chalcopyrite-type ZnSiP2, holes by PBEsol on HSE06 bands+SOC (remark: The power factor isn't converged with the carriers' mesh of wavevectors) -> m*_DOS (all valleys, 300 K) 0.50 m₀, 300 K effective density of states of the band 0.90 ×10¹⁹ per cm³, calculated Seebeck coefficient S at 300 K and 1 × 10¹⁸ cm⁻³ 380 μV K⁻¹, modeled (S²σ)_max at 300 K 22 μW/(cm K²), electronic dielectric constant 9.40, low-frequency dielectric constant ε(0) 11.1